formula & space group & case & method & remark & result & experiment \\
\hline
YGa4 & Pnma & no spin & DFT-r2SCAN & - & volume per atom 21.0 Å³ per atom & - \\
R-3m Y2C(0001) on P63/mmc BaAgSb(10-10), fit 2 & - & - & r²SCAN+rVV10 & this method failed a lab check: work of separation & separation work 1.27 J m⁻² & - \\
Cu2MgSiSeS3 & Cm & N at the Se position (N_Se) & r²SCAN with HSE06 band edges & further charges may be stable & zero-phonon line energy E_ZPL for capture of an electron by the defect with charge 0 2.07 eV; reorganisation energy λ for electron capture by a centre of charge 0 0.18 eV; average phonon energy for electron capture in charge state 0 53 meV; configuration-coordinate crossing-point barrier for electron capture by the 0 charge state 4.95 eV; Eem (radiative e⁻ capture, initial charge 0) 1.89 eV; free-to-bound emission linewidth at 300 K (electron capture in charge state 0) 0.26 eV & - \\
Ca4Cu2Zn3 & C2/m & - & DFT-r2SCAN & - & product of resistivity and electron mean free path along the least favourable axis 27.2 ×10⁻¹⁶ Ω m² & - \\
In8As7Sb & P-4m2 & - & optB88-vdW & doubtful: it includes the strain energy of another functional's geometry & ΔEf -0.18 eV atom⁻¹ & - \\
Bi3Ga5O12 & Ia-3d & - & DFT-r2SCAN & - & electron density-of-states effective mass 7.6 m_e; Nc at 300 K 5.3e+20 cm⁻³; splitting between the lowest and second-lowest conduction bands 0.00 eV; hole effective mass 2.0 m_e; mh* (DOS) 3.0 m_e; effective density of states at the valence band edge at 300 K 1.3e+20 cm⁻³ & - \\
cubic perovskite SrFeO3 & Pm-3m & +4.5% uniaxial strain along [001], other dimensions held & HISS & - & electronic density of states near the Fermi level (within about 0.2 eV) 0.079 states/eV per atom; spin polarization near EF 100 %; maximum local spin moment 3.792 μ_B; elastic strain energy 18.38 meV/atom; longitudinal stress in uniaxial tension (+) or compression (−) 10.84 GPa & unstrained SrFeO3 (perovskite, Pm-3m): ordered moment 2.7 μB (for Fe, 77 K, helical spin structure) \\
C15H16BrNO4 & P21 & - & r²SCAN+rVV10 & - & electron effective mass 3.20 m_e & - \\
Li10Zn4O9 & P42/nmc & temp. 300 K & DFT-r2SCAN & - & median mean free path of heat carriers 42 nm; median speed of heat-carrying phonons 3.3 km/s; median heat-carrier lifetime 13 ps & - \\
TiRuGe & P-6m2 & - & DFT-r2SCAN & - & product of resistivity and electron mean free path in the ab plane 9.436 10⁻¹⁶ Ω m²; (ρλ)_c 9.494 10⁻¹⁶ Ω m² & - \\
BaIr2B2 & Fddd & - & DFT-r2SCAN & - & imaginary part of the dielectric constant due to interband transitions at 0.5 eV 27; imaginary part of the dielectric constant due to interband transitions at 0.75 eV 19; imaginary part of the dielectric constant due to interband transitions at 1 eV 20; imaginary part of the dielectric constant due to interband transitions at 1.25 eV 17; imaginary part of the dielectric constant due to interband transitions at 1.5 eV 12; imaginary part of the dielectric constant due to interband transitions at 2 eV 11 & - \\
MnTiO4 & Pmc21 & - & r²SCAN+U, with HSE06's ε∞ & - & static dielectric constant ε0 24.8 & - \\
MoPt3Cu2 & P4/mmm & (101) slab, 10.7 Å thin film & DFT-PBEsol & - & electronic density of states near the Fermi level (within about 0.2 eV) 0.727 states/eV per atom & - \\
Cd3SeF4 & Cc & - & DFT-r2SCAN & - & effective mass of holes at 2° to the a-axis 3.5 m_e; mh at 2° to the (001) plane normal 5.6 m_e; hole effective mass along b 6.1 m_e & - \\
amorphous Si87Zr13 oxide & - & - & r²SCAN+rVV10 & a learned potential made the glass; the cells have voids & harmonic cV at 100 K 0.249 J/g·K; harmonic cV at 150 K 0.384 J/g·K; harmonic cV at 200 K 0.497 J/g·K; harmonic cV at 250 K 0.590 J/g·K; harmonic cV at 300 K 0.669 J/g·K; harmonic cV at 400 K 0.788 J/g·K & - \\
Sc3GaC & Pm-3m & - & DFT-r2SCAN & - & modulus of rigidity 93.6 GPa; tensile modulus 218 GPa & - \\
perovskite DyGaO3 & - & - & DFT-r2SCAN & - & splitting of the top two valence bands 0.00 eV & - \\
LiGeBO4 & I-4 & - & DFT-r2SCAN & - & average QTAIM charge of Li 0.91 e; average QTAIM charge of Ge 2.50 e; average QTAIM charge of B 2.44 e; average QTAIM charge of O -1.46 e & - \\
Sr7Ir4O15 & P21 & - & DFT-r2SCAN & - & spontaneous polarisation 1.2 μC/cm2; upper bound on the polarization switching barrier 4.4 meV/atom; upper limit on the depth of the polar energy well 4.4 meV/atom; upper limit of the intrinsic coercive field 65.7 MV/cm; energy of the nonpolar reference structure relative to the polar phase 4.4 meV/atom & - \\
beta-MoSi2 & - & - & r²SCAN+SOC & The undoped crystal's own electrons and holes change the coefficient by 10 μV/K or more up to 10¹⁹ per cm³ at 300 K, up to 10²⁰ at 600 K and up to 10²⁰ at 900 K, and the second set's often at heavier doping and lower temperature too. Those values hang on the gap, and on giving electrons and holes the same relaxation time. HSE06 gives these bands a gap of 0.54 eV & intrinsic Seebeck coefficient at 300 K with DOS scattering -59 μV K⁻¹; intrinsic Seebeck coefficient at 600 K with DOS scattering -22 μV K⁻¹; intrinsic Seebeck coefficient at 900 K with DOS scattering 6 μV K⁻¹ & - \\
TlEu2Se3 & Immm & - & r²SCAN+rVV10 & - & DOS at the Fermi level 1.15 per eV per atom & - \\
C3H7O2N & P-1 & - & r²SCAN+rVV10 shifted to the HSE06 gap & - & E_onset (direct absorption, α = 1/μm) 7.57 eV; theoretical absorption edge offset above Eg 0.06 eV; E_onset (direct absorption, α = 10/μm) 7.66 eV; linear absorption coefficient (direct transitions, 589 nm) 0.00 per μm; maximum theoretical PV efficiency for a 0.5-micrometer-thick absorber (direct absorption only) 0.0 % & - \\
BaCaAg2As2 & P-3m1 & at 300 K & r²SCAN+rVV10 & - & grain-interior phonon thermal conductivity parallel to a at 100 nm grain size 1.8 W/mK; intragranular κ_lat along the b axis (grain size 100 nm) 1.8 W/mK; lattice thermal conductivity along the c axis within a single 100 nm grain 1.0 W/mK & - \\
Ca2Sn3O8 & P63mc & temp. 600 K & DFT-r2SCAN & - & lattice component of thermal conductivity (κl) 3.2 W/mK; isotopically pure lattice thermal conductivity 3.2 W/mK; lattice thermal conductivity including grain-boundary scattering (100 nm grains) 2.5 W/mK; thermal diffusivity α (lattice only) 1.2 mm²/s; heat capacity at constant volume (Cv) 2.72 MJ/(m³ K); Cv-weighted anharmonic phonon linewidth as % of frequency 3.4 & - \\
Sr2IrSi3 & Fmmm & - & DFT-r2SCAN & - & imaginary part of the dielectric constant due to interband transitions at 0.5 eV 50; imaginary part of the dielectric constant due to interband transitions at 0.75 eV 44; imaginary part of the dielectric constant due to interband transitions at 1 eV 23; imaginary part of the dielectric constant due to interband transitions at 1.25 eV 15; imaginary part of the dielectric constant due to interband transitions at 1.5 eV 15; imaginary part of the dielectric constant due to interband transitions at 2 eV 7.7 & - \\
Ho3Ga2 & I4/mcm & - & DFT-r2SCAN & 4f levels left out & theoretical electronic band gap 0.00 eV & - \\
AgMoF6 & P-1 & - & r²SCAN+U & - & ΔE_hull 0.0 meV/atom; ρ_calc 4.26 g/cm^3 & - \\
AgMgSn2Te4 & P2/m & (001) slab, top layer a half layer of MgSn, then Te & r²SCAN+rVV10 & - & electron work function 4.70 eV & - \\
junction between PbZr0.75Ti0.25O3 and YSc0.75Lu0.25O3, (001) orientation, at the in-plane lattice constant of CaZr0.25Hf0.75O3 & - & - & a dielectric-dependent hybrid+SOC & this method failed a lab check: barrier for electrons & conduction band offset Ec(YSc0.75Lu0.25O3) − Ec(PbZr0.75Ti0.25O3) 2.844 eV & - \\
Ag(111) on ZrO2(210) (polar orthorhombic hafnia structure) & - & - & r²SCAN+rVV10 & this method failed a lab check: a work of adhesion's change between two substrates & ideal work of separation (W_sep) 0.830 J m⁻²; work of adhesion (capped at twice the metal surface energy) 0.833 J m⁻²; contact angle (CA) 109 ° & Ag on ZrO2: work of adhesion 0.43 J/m² (liquid metal) \\
POBr3 & Pmn21 & at the lattice parameters of POCl3 & r²SCAN+D4 & - & directionally averaged hole effective mass (harmonic mean) 1.490 m_e & - \\
In3Ga5Se4S4 & P1 & neutral interstitial O (O_i), 32-atom supercell, elemental reference states & rVV10 & - & formation energy -1.71 eV & - \\